At the r²SCAN+SOC level, MoMnNi14 (space group P4/mmm) shows a total spin magnetisation (μ₀M_spin) of 0.76 T.

At the r²SCAN+SOC level, NiIr2Pd (space group R-3m) shows a total spin magnetisation (μ₀M_spin) of 0.13 T.

According to r²SCAN+SOC, Ni4Rh2Pt3 (space group C2/m) has a total spin magnetisation (μ₀M_spin) of 0.63 T.

According to r²SCAN+SOC, MgCo4As2 (space group P42/mnm) has a total spin magnetisation (μ₀M_spin) of 0.62 T.

At the r²SCAN+SOC level, HfNi15 (space group P4/mmm) shows a total spin magnetisation (μ₀M_spin) of 0.61 T.

According to r²SCAN+SOC, Hf3Fe8Al (space group R3m) has a total spin magnetisation (μ₀M_spin) of 1.05 T.

According to r²SCAN+SOC, Co3Ni2Rh2 (space group C2/m) has a total spin magnetisation (μ₀M_spin) of 1.32 T.

According to r²SCAN+SOC, MnNi6Rh5 (space group Immm) has a total spin magnetisation (μ₀M_spin) of 1.07 T.

According to r²SCAN+SOC, NbVNi14 (space group P4/mmm) has a total spin magnetisation (μ₀M_spin) of 0.31 T.